Simulation summary

Within DFT-r2SCAN, BaHo2CuO5 (space group Pnma) (remark: 4f levels left out) is found to have an energy above the convex hull of 0.0 meV atom⁻¹, a theoretical density of 8.37 g/cc and a μ$_{net}$ without 4f moments of 0.00 μB per formula unit.
Within r2SCAN+rVV10, triclinic C$_{15}$H$_{8}$FNO$_{2}$ (space group P$\bar{1}$) is found to have an energy above the convex hull of 247 meV atom⁻¹, an E$_{coh}$ per atom of 5.60 eV atom⁻¹ and a theoretical density of 1.61 g/cc.
triclinic Ag$_{8}$Sb$_{5}$As$_{3}$S$_{16}$ (space group P1) was studied in DFT-r2SCAN, where its energy above the convex hull equals 11 meV atom⁻¹, its E$_{coh}$ per atom equals 3.08 eV atom⁻¹, its theoretical density equals 5.21 g/cc and its formation energy with SOC equals -0.215 eV atom⁻¹.
tetragonal CeSr$_{2}$F$_{8}$ (space group I$\bar{4}$2m) was studied in DFT-r2SCAN, where its energy above the convex hull equals 64 meV atom⁻¹, its E$_{coh}$ per atom equals 5.42 eV atom⁻¹ and its theoretical density equals 4.19 g/cc.
tetragonal AgBaP (space group I4$_{1}$md) was studied in r2SCAN+rVV10, where its energy above the convex hull equals 36 meV atom⁻¹, its E$_{coh}$ per atom equals 3.84 eV atom⁻¹ and its theoretical density equals 5.96 g/cc.
Measurements on NaAlSi2O6 (C2/c) find a density of 3.33 g/cm³ (jadeite, polycrystal, natural jade). Within DFT-r2SCAN, jadeite (NaAlSi2O6) (space group C2/c) is found to have an energy above the convex hull of 0.0 meV atom⁻¹, an E$_{coh}$ per atom of 6.11 eV atom⁻¹ and a theoretical density of 3.34 g/cc.
monoclinic KRbCsI$_{3}$ (space group P2$_{1}$/m) was studied in r2SCAN+rVV10, where its energy above the convex hull equals 43 meV atom⁻¹, its E$_{coh}$ per atom equals 2.84 eV atom⁻¹, its theoretical density equals 3.55 g/cc and its formation energy with SOC equals -1.679 eV atom⁻¹.
InNb3(PO4)6 (space group R3) was studied in DFT-r2SCAN, where its energy above the convex hull equals 0.0 meV atom⁻¹, its E$_{coh}$ per atom equals 5.79 eV atom⁻¹ and its theoretical density equals 3.28 g/cc.
monoclinic UMgSrO$_{5}$ (space group C2/c) was studied in DFT-r2SCAN, where its energy above the convex hull equals 79 meV atom⁻¹, its E$_{coh}$ per atom equals 6.15 eV atom⁻¹, its theoretical density equals 5.72 g/cc and its formation energy with SOC equals -3.286 eV atom⁻¹.
Within DFT-r2SCAN, cubic InScFr$_{2}$F$_{6}$ (space group Fm$\bar{3}$m) is found to have an energy above the convex hull of 26 meV atom⁻¹, a theoretical density of 5.76 g/cc and a formation energy with SOC of -3.267 eV atom⁻¹.
Within r2SCAN+U, orthorhombic MoSc$_{3}$O$_{7}$ (space group C222$_{1}$) is found to have an energy above the convex hull of 78 meV atom⁻¹ and a theoretical density of 4.54 g/cc.
Within r2SCAN+rVV10, orthorhombic OsOF$_{5}$ (osmium(VII) oxide pentafluoride) (space group Pnma) is found to have an energy above the convex hull of 0.0 meV atom⁻¹, an E$_{coh}$ per atom of 4.05 eV atom⁻¹, a theoretical density of 5.47 g/cc and a formation energy with SOC of -1.778 eV atom⁻¹.
monoclinic MgCuGe$_{2}$O$_{6}$ (space group C2/c) was studied in r2SCAN+U, where its energy above the convex hull equals 36 meV atom⁻¹ and its theoretical density equals 4.96 g/cc.
Within r2SCAN+rVV10, InBr2F (space group Immm) is found to have an energy above the convex hull of 8 meV atom⁻¹, an E$_{coh}$ per atom of 3.23 eV atom⁻¹ and a theoretical density of 4.81 g/cc.
Within DFT-r2SCAN, KBe4P3 (space group P4/mmm) is found to have an energy above the convex hull of 0.0 meV atom⁻¹, an E$_{coh}$ per atom of 3.75 eV atom⁻¹ and a theoretical density of 2.22 g/cc.
Sr2Cu2GaAlO7 (space group Ima2) was studied in r2SCAN+U, where its energy above the convex hull equals 74 meV atom⁻¹ and its theoretical density equals 5.29 g/cc.
Within DFT-r2SCAN, Sr2PdRhO6 (space group C2/m) is found to have an energy above the convex hull of 39 meV atom⁻¹, an E$_{coh}$ per atom of 4.72 eV atom⁻¹ and a theoretical density of 6.49 g/cc.
CuZn2F6 (space group P21/c) was studied in DFT-r2SCAN, where its energy above the convex hull equals 43 meV atom⁻¹, its E$_{coh}$ per atom equals 3.64 eV atom⁻¹ and its theoretical density equals 4.69 g/cc.
In the lab, TiMnLiF6 (P321) shows a density of 3.571 g/cm³ (trigonal, LiMnGaF6 type, X-ray density). trigonal TiMnLiF$_{6}$ (space group P321) was studied in r2SCAN+U, where its energy above the convex hull equals 0.0 meV atom⁻¹ and its theoretical density equals 3.58 g/cc.
Within DFT-r2SCAN, monoclinic IrPa$_{3}$Cs$_{2}$O$_{12}$ (space group C2/m) is found to have an energy above the convex hull of 51 meV atom⁻¹, an E$_{coh}$ per atom of 6.14 eV atom⁻¹, a theoretical density of 6.37 g/cc and a formation energy with SOC of -2.733 eV atom⁻¹.
C24H26N8 (space group P-1) was studied in r2SCAN+rVV10, where its energy above the convex hull equals 210 meV atom⁻¹, its E$_{coh}$ per atom equals 4.90 eV atom⁻¹ and its theoretical density equals 1.39 g/cc.
In the lab, SrSiO3 (monoclinic, C2/c) shows a density of 3.65 g/cm³. δ′-strontium metasilicate was studied in DFT-r2SCAN, where its energy above the convex hull equals 26 meV atom⁻¹, its E$_{coh}$ per atom equals 6.24 eV atom⁻¹ and its theoretical density equals 3.98 g/cc.
Within r2SCAN+rVV10, monoclinic Rb$_{2}$GeTeSe$_{2}$ (space group C2/m) is found to have an energy above the convex hull of 5 meV atom⁻¹, an E$_{coh}$ per atom of 3.21 eV atom⁻¹, a theoretical density of 4.11 g/cc and a formation energy with SOC of -0.935 eV atom⁻¹.
Within DFT-r2SCAN, Tl2PuO4 (space group C2/m) is found to have an energy above the convex hull of 64 meV atom⁻¹, an E$_{coh}$ per atom of 4.58 eV atom⁻¹, a theoretical density of 9.13 g/cc and a formation energy with SOC of -1.911 eV atom⁻¹.